HSE06+BSE predicts that Mg6ZnO7 in I4/mmm, no. 139 (+2.4% biaxial strain in the (110) plane) has a binding energy of the lowest direct exciton of 0.495 eV, an energy of the lowest bright exciton of 4.793 eV and a refractive index at 589 nm with excitons of 1.862.

HSE06+BSE gives SnH4 in I-43m, no. 217 a binding energy of the lowest direct exciton of 1.423 eV, an energy of the lowest bright exciton of 5.670 eV and a refractive index at 589 nm with excitons of 1.830.

HSE06+BSE predicts that Zn3V2O8 in P-1 has a binding energy of the lowest direct exciton of 1.204 eV, an energy of the lowest bright exciton of 3.295 eV and a refractive index at 589 nm with excitons of 2.086.

HSE06+BSE predicts that Ge2H12Al2N2 in P21/c, no. 14 has a binding energy of the lowest direct exciton of 0.852 eV, an energy of the lowest bright exciton of 3.621 eV and a refractive index at 589 nm with excitons of 2.006.

HSE06+BSE gives double perovskite Sr2AlNbO6 (+0.75% biaxial strain in the (111) plane) a binding energy of the lowest direct exciton of 0.716 eV and a refractive index at 589 nm with excitons of 2.187.

HSE06+BSE gives MgZn2F6 in P-31m a binding energy of the lowest direct exciton of 1.546 eV, an energy of the lowest bright exciton of 6.184 eV and a refractive index at 589 nm with excitons of 1.533.

HSE06+BSE predicts that RbLi2SeCl in I4mm (on the lattice of CsLi2SeCl) has a binding energy of the lowest direct exciton of 0.687 eV, an energy of the lowest bright exciton of 3.106 eV and a refractive index at 589 nm with excitons of 2.016.

HSE06+BSE gives Rb2LaReN4 in I-4, no. 82 (remark: doubtful) a binding energy of the lowest direct exciton of 0.555 eV and an energy of the lowest bright exciton of 2.506 eV.

HSE06+BSE gives a sheet of ZnPS3 in R-3, no. 148 (1 layer) a binding energy of the lowest direct exciton of 0.879 eV.

HSE06+BSE predicts that HfSiO4 in I41/amd, no. 141 has a binding energy of the lowest direct exciton of 1.036 eV, an energy of the lowest bright exciton of 6.588 eV and a refractive index at 589 nm with excitons of 2.011.

HSE06+BSE gives FrK2NbO4 in I-42m, no. 121 (+4.5% shear strain between [110] and [001]) a binding energy of the lowest direct exciton of 0.818 eV and a refractive index at 589 nm with excitons of 1.794.

HSE06+BSE gives SeOCl2 in P21/m, no. 11 a binding energy of the lowest direct exciton of 2.177 eV and an energy of the lowest bright exciton of 2.564 eV.